[r²SCAN+U] Ca2CrRuO6 [#12]: average atomic basin volume of calcium from Bader analysis = 11.4 Å3, average atomic basin volume of chromium from Bader analysis = 7.3 Å3, average atomic basin volume of ruthenium from Bader analysis = 9.6 Å3, average atomic basin volume of oxygen from Bader analysis = 11.9 Å3
[r²SCAN+U] La2ScTiO6 [#14]: average atomic basin volume of lanthanum from Bader analysis = 17.9 Å3, average atomic basin volume of scandium from Bader analysis = 8.1 Å3, average atomic basin volume of titanium from Bader analysis = 7.8 Å3, average atomic basin volume of oxygen from Bader analysis = 13.0 Å3
[r2SCAN meta-GGA] Zr6Co2Ag [#71]: average atomic basin volume of zirconium from Bader analysis = 18.4 Å3, average atomic basin volume of cobalt from Bader analysis = 20.3 Å3, average atomic basin volume of silver from Bader analysis = 26.7 Å3
[r2SCAN meta-GGA] Sc5GaAl2 [I4/mcm]: average atomic basin volume of scandium from Bader analysis = 14.1 Å3, average atomic basin volume of gallium from Bader analysis = 34.6 Å3, average atomic basin volume of aluminum from Bader analysis = 30.8 Å3
[r2SCAN meta-GGA] Li4FeNbPo2O12 [P1]: average atomic basin volume of lithium from Bader analysis = 3.0 Å3, average atomic basin volume of iron from Bader analysis = 7.4 Å3, average atomic basin volume of niobium from Bader analysis = 8.9 Å3, average atomic basin volume of polonium from Bader analysis = 12.0 Å3, average atomic basin volume of oxygen from Bader analysis = 13.7 Å3
[r2SCAN meta-GGA] Sr2Pd4BiSb3 [#115]: average atomic basin volume of strontium from Bader analysis = 19.9 Å3, average atomic basin volume of palladium from Bader analysis = 22.9 Å3, average atomic basin volume of bismuth from Bader analysis = 27.0 Å3, average atomic basin volume of antimony from Bader analysis = 27.0 Å3
[r2SCAN meta-GGA] Ca5Al2As6 [Pbam]: average atomic basin volume of calcium from Bader analysis = 14.1 Å3, average atomic basin volume of aluminum from Bader analysis = 8.3 Å3, average atomic basin volume of arsenic from Bader analysis = 37.3 Å3
[r2SCAN meta-GGA] Ti2MoPd [#225]: average atomic basin volume of titanium from Bader analysis = 10.1 Å3, average atomic basin volume of molybdenum from Bader analysis = 20.5 Å3, average atomic basin volume of palladium from Bader analysis = 20.7 Å3
[r²SCAN+rVV10] hexahydroborite (Ca[B(OH)4]2·2H2O): average atomic basin volume of calcium from Bader analysis = 11.6 Å3, average atomic basin volume of hydrogen from Bader analysis = 1.8 Å3, average atomic basin volume of boron from Bader analysis = 1.2 Å3, average atomic basin volume of oxygen from Bader analysis = 15.8 Å3
[r2SCAN meta-GGA] Hf2ZrPd2 [#127]: average atomic basin volume of hafnium from Bader analysis = 15.5 Å3, average atomic basin volume of zirconium from Bader analysis = 19.2 Å3, average atomic basin volume of palladium from Bader analysis = 23.4 Å3
[r2SCAN meta-GGA] Rh2CuSn [#123]: average atomic basin volume of rhodium from Bader analysis = 16.5 Å3, average atomic basin volume of copper from Bader analysis = 11.3 Å3, average atomic basin volume of tin from Bader analysis = 14.3 Å3
[r²SCAN+rVV10] Sn6P2TeSe3 [C2/m]: average atomic basin volume of tin from Bader analysis = 22.4 Å3, average atomic basin volume of phosphorus from Bader analysis = 25.5 Å3, average atomic basin volume of tellurium from Bader analysis = 33.4 Å3, average atomic basin volume of selenium from Bader analysis = 29.0 Å3
[r2SCAN meta-GGA] Y2TiSnO7 [#74]: average atomic basin volume of yttrium from Bader analysis = 12.4 Å3, average atomic basin volume of titanium from Bader analysis = 6.8 Å3, average atomic basin volume of tin from Bader analysis = 9.8 Å3, average atomic basin volume of oxygen from Bader analysis = 13.3 Å3
[r2SCAN meta-GGA] Au4InBi [#63]: average atomic basin volume of gold from Bader analysis = 21.2 Å3, average atomic basin volume of indium from Bader analysis = 19.0 Å3, average atomic basin volume of bismuth from Bader analysis = 22.9 Å3
[r²SCAN+rVV10] C6H8NNaO5 [Ima2]: average atomic basin volume of sodium from Bader analysis = 8.2 Å3, average atomic basin volume of carbon from Bader analysis = 10.1 Å3, average atomic basin volume of oxygen from Bader analysis = 17.6 Å3, average atomic basin volume of nitrogen from Bader analysis = 7.1 Å3, average atomic basin volume of hydrogen from Bader analysis = 4.5 Å3
[r2SCAN meta-GGA] V2PdPt [#65]: average atomic basin volume of vanadium from Bader analysis = 10.3 Å3, average atomic basin volume of palladium from Bader analysis = 17.0 Å3, average atomic basin volume of platinum from Bader analysis = 19.3 Å3
[r2SCAN meta-GGA] Cs2KAsO4 [P21/m]: average atomic basin volume of cesium from Bader analysis = 36.1 Å3, average atomic basin volume of potassium from Bader analysis = 19.2 Å3, average atomic basin volume of arsenic from Bader analysis = 8.0 Å3, average atomic basin volume of oxygen from Bader analysis = 18.5 Å3
[r2SCAN meta-GGA] NbV2Co9 [#123]: average atomic basin volume of niobium from Bader analysis = 12.0 Å3, average atomic basin volume of vanadium from Bader analysis = 9.0 Å3, average atomic basin volume of cobalt from Bader analysis = 11.6 Å3
[r2SCAN meta-GGA] Ta2Ru3Zn [P4/mmm]: average atomic basin volume of tantalum from Bader analysis = 12.7 Å3, average atomic basin volume of ruthenium from Bader analysis = 17.7 Å3, average atomic basin volume of zinc from Bader analysis = 11.7 Å3
[r2SCAN meta-GGA] MnNi2Pt3 [#65]: average atomic basin volume of manganese from Bader analysis = 9.8 Å3, average atomic basin volume of nickel from Bader analysis = 10.2 Å3, average atomic basin volume of platinum from Bader analysis = 17.3 Å3
[r2SCAN meta-GGA] Sr4RhAu [#123]: average atomic basin volume of strontium from Bader analysis = 24.6 Å3, average atomic basin volume of rhodium from Bader analysis = 52.8 Å3, average atomic basin volume of gold from Bader analysis = 54.5 Å3
[r2SCAN meta-GGA] Au6Zn5 [#71]: average atomic basin volume of gold from Bader analysis = 20.6 Å3, average atomic basin volume of zinc from Bader analysis = 11.2 Å3
[r2SCAN meta-GGA] Rb3AmO4 [#13]: average atomic basin volume of rubidium from Bader analysis = 25.7 Å3, average atomic basin volume of americium from Bader analysis = 15.5 Å3, average atomic basin volume of oxygen from Bader analysis = 16.4 Å3
[r²SCAN+rVV10] RaYBr5 [C2/c]: average atomic basin volume of radium from Bader analysis = 30.9 Å3, average atomic basin volume of yttrium from Bader analysis = 14.9 Å3, average atomic basin volume of bromine from Bader analysis = 33.9 Å3